r2SCAN run on AcN4NpSr (I4mm, No. 107) finished: Np 5f orbital occupancy per atom = 3.8, centre of gravity of the occupied Np 5f states with respect to the top of the valence band = -1.92 eV, N 2p orbital occupancy per atom = 3.8, centre of gravity of the occupied N 2p states with respect to the top of the valence band = -2.17 eV
PBEsol run on Ge2S2SnTe (P3m1, No. 156) finished: atomic volume = 23 A^3/atom
r²SCAN+rVV10 run on CsAg2I3 (Pnma) finished: elastic constant C11 = 15.3 GPa, elastic constant C12 = 11.5 GPa, elastic constant C13 = 10.2 GPa, elastic constant C22 = 27.0 GPa, elastic constant C23 = 15.4 GPa, elastic constant C33 = 19.6 GPa
r²SCAN with HSE06 band edges run on MgGa2SiAs4 (I-42m), Mg vacancy finished: double acceptor level (-/2-) above Ev = 0.75 eV, double acceptor level (-/2-) below Ec = 0.80 eV
r2SCAN run on AlMg2O6V (R3, No. 146) (remark: signs depend on the cell's orientation) finished: r33 Pockels coefficient = 13.2 pm/V, r13 Pockels coefficient = 12.0 pm/V, r51 Pockels coefficient = 6.22 pm/V, r22 Pockels coefficient = 2.03 pm/V, r11 Pockels coefficient = 1.48 pm/V, r41 Pockels coefficient = -1.09 pm/V
r²SCAN+rVV10 run on Ba2ZnSi2O7 (C2/c) finished: electron density-of-states effective mass = 0.43 m₀, m*_DOS,h = 4.24 m₀, minimum energy separation to the next conduction band for states near the CBM = 0.93 eV, smallest principal value of the conduction-band effective mass tensor = 0.43 m₀, electron effective mass in the heaviest direction = 0.45 m₀, splitting between the spin-up and spin-down conduction band minima = 0.00 eV
r²SCAN+rVV10 run on Li3Hg3Sn (R3m) finished: net spin moment = 0.0 μ_B/atom
r2SCAN run on AlAu2Ti (Fm-3m, No. 225) finished: density ρ = 11.81 g/cm^3, ΔE vs. competing phases = 41 meV atom⁻¹, cohesive energy = 4.24 eV/atom, D(EF) = 0.45 per eV per atom
HSE06+BSE run on BaNiO3 (barium nickelate) (P63mc, No. 186), uniaxially strained by -1.5% along [11-20] finished: first bright exciton energy EX = 2.836 eV
r²SCAN+D3 run on Se-Ge-Te-Si glass (28 at.% Ge, 22.8 at.% Te and 15 at.% Si, balance Se) (remark: a learned potential made the glass) finished: formation energy = -0.129 eV/atom
PET-MAD-S 1.6 (machine-learned potential) run on GeLa4Ru4Si3 (I4mm, No. 107), pressurized to 0.5 GPa finished: atomic volume = 21 A^3/atom
r2SCAN run on CuO9P3 (P212121, No. 19) finished: electron DOS effective mass = 3.3 m₀, effective conduction band density of states (300 K) = 1.5e+20 per cm³, energy of the next same-spin conduction band above the lowest conduction band = 0.00 eV, mh* = 13 m₀, density of states effective mass of holes = 9.2 m₀, effective valence band density of states (300 K) = 7e+20 per cm³